Computed values

## RbBS2 (space group R-3c)
r²SCAN results
density: 2.41 g/cc
energy relative to competing phases: -43 meV atom⁻¹
energy of cohesion: 4.24 eV/atom

## amorphous Ge47Ag17Te31Se5
r2SCAN+rVV10 results
remark: a learned potential made the glass
density: 6.066 g/cc
tensile modulus: 41.769 GPa
average number of nearest neighbors per atom: 4.017
average distance between bonded atoms: 2.688 Å
formation energy per atom: 0.074 eV/atom

## Ga2SnGeTe2 (space group R3m)
r2SCAN+rVV10 results
density: 5.43 g/cc
energy relative to competing phases: 24 meV atom⁻¹
energy of cohesion: 3.35 eV/atom

## K2ZnGeO4 (space group I-4)
r²SCAN results
density: 3.843 g/cc
mean nearest-neighbour (NN) spacing: 2.024 Å
unit-cell parameter a: 5.700 Å
c: 7.452 Å
average Zn-site bond length (4 nearest neighbors): 1.957 Å

## YPt2Cu6Au4 (space group Immm)
r²SCAN results
density: 13.96 g/cc
energy relative to competing phases: 16 meV atom⁻¹
energy of cohesion: 4.35 eV/atom
electronic DOS g(EF): 0.33 per eV per atom

## a-Si0.63Ca0.37OxNy (N/(N+O) = 0.48)
r2SCAN+rVV10 results
remark: a learned potential made the glass
density: 2.900 g/cc
tensile modulus: 115 GPa
average cation coordination number: 4.78
average distance between bonded atoms: 2.057 Å
formation energy per atom: -2.22 eV/atom

## Mo3Ga2B4 (space group Pmmm)
r²SCAN results
density: 7.41 g/cc
energy of cohesion: 5.58 eV/atom
electronic DOS g(EF): 0.398 per eV per atom

## titanite-type CaSi2O5 (space group C2/c)
r²SCAN results
density: 3.65 g/cc
energy relative to competing phases: 63 meV atom⁻¹
energy of cohesion: 6.30 eV/atom

## a-Ge49In20Se31
r2SCAN+rVV10 results
remark: a learned potential made the glass
density: 5.396 g/cc
tensile modulus: 49.984 GPa
average number of nearest neighbors per atom: 3.593
average distance between bonded atoms: 2.591 Å
formation energy per atom: -0.141 eV/atom

## a-In0.58Sn0.42O1.71
r2SCAN+rVV10 results
remark: a learned potential made the glass
density: 6.770 g/cc
tensile modulus: 116.385 GPa
average cation coordination number: 5.767
average distance between bonded atoms: 2.120 Å
formation energy per atom: -1.769 eV/atom

## Mn2Pt4ZnGa (space group P4/mmm)
r²SCAN results
density: 14.60 g/cc
energy relative to competing phases: 16 meV atom⁻¹
energy of cohesion: 4.89 eV/atom
electronic DOS g(EF): 0.22 per eV per atom

## Sr6Tl2Ga9Al6Ge31 (space group R3)
r²SCAN results
density: 5.28 g/cc
energy relative to competing phases: 52 meV atom⁻¹
energy of cohesion: 3.59 eV/atom
electronic DOS g(EF): 0.21 per eV per atom

## VW2MnB4 (space group Imm2)
r²SCAN results
density: 11.18 g/cc
energy relative to competing phases: 20 meV atom⁻¹
energy of cohesion: 6.62 eV/atom
electronic DOS g(EF): 0.37 per eV per atom

## Co4Al4GaGe (space group P-3m1), (2,2) superlattice
r²SCAN results
density: 6.081 g/cc
mean nearest-neighbour (NN) spacing: 2.406 Å
unit-cell parameter a: 3.962 Å
c: 19.52 Å
mean nearest-neighbour (NN) distance of germanium for a coordination number of 6: 2.389 Å
mean nearest-neighbour (NN) distance of gallium for a coordination number of 6: 2.391 Å

## ordered Ca2BO3Br0.5Cl0.5 (space group P3m1)
r²SCAN results
density: 3.001 g/cc
mean nearest-neighbour (NN) spacing: 1.889 Å
unit-cell parameter a: 5.118 Å
c: 9.592 Å
average distance from the Ca site to its first coordination shell: 2.504 Å

## RbTaN2 (space group Pna21)
r²SCAN results
density: 6.17 g/cc
energy relative to competing phases: -234 meV atom⁻¹
energy of cohesion: 5.68 eV/atom